rev-vdW-DF2 run on WMoS2Te2 (Pm), 2D slab, thickness 1 layer (remark: doubtful) finished: surface ionization potential (IP) = 6.03 eV
DFT-r2SCAN run on Sc2Au (001) (Pnma) finished: work function = 3.02 eV
r²SCAN+rVV10 run on Fm-3m CeO2(111) on Pc Ag2ZnSiS4(010) finished: work of separation = 0.792 J m-2, minimum distance across the interface d_min = 1.94 angstrom, interface dipole (ID) = -1.03 eV
DFT-r2SCAN run on Re3Ir11Al16 (Cmmm) finished: total magnetic moment per atom = 0.00 Bohr magnetons per atom
DFT-r2SCAN run on PtSi (I4/mcm) finished: width of the hyperbolic region = 0.00 eV, interband ε_2 averaged over 800–2500 nm = 14
DFT-r2SCAN run on RuSbAs (Pmn21), evaluated at temperature T = 600 K finished: median free path of the heat carriers = 26 nm, median group velocity of heat-carrying phonons = 2.5 km s⁻¹, thermal-conductivity-weighted median phonon lifetime = 11 ps
r²SCAN with HSE06 band edges run on SrCuInS3 (P21/m), interstitial H, in the growth that favours it most finished: formation energy with the Fermi level at midgap = 1.65 eV
DFT-r2SCAN run on Y6Ni2Sb (Immm) finished: lightness (L*) = 75, CIE 1976 a* coordinate = 3, CIE 1976 b* coordinate = 0.00, CIELAB chroma C* = 3
DFT-HSE06 run on KLi2NpI6 (R3) finished: computed min. direct gap = 3.60 eV
DFT-r2SCAN run on Ba4CaAg (C2/c) finished: energy above hull (E_hull) = 71 meV/atom, E_coh = 2.22 eV atom⁻¹, mass per unit volume = 3.64 g/cc
DFT-r2SCAN run on Y2Au3Al4Si (P-4m2) finished: volume-normalized absorption cross section of a small nanosphere in water (400–700 nm) = 15 μm²/μm³, volume-normalized absorption cross section of a small nanosphere in water (700–1350 nm) = 6.4 μm²/μm³
DFT-r2SCAN run on Zr3Pd4Cu2 (C2/m) finished: orbital-resolved DOS at E_F for Zr 4d (eV⁻¹ per Zr atom) = 0.70, orbital-resolved DOS at E_F for Pd 4d (eV⁻¹ per Pd atom) = 0.094, orbital-resolved DOS at E_F for Cu 3d (eV⁻¹ per Cu atom) = 0.069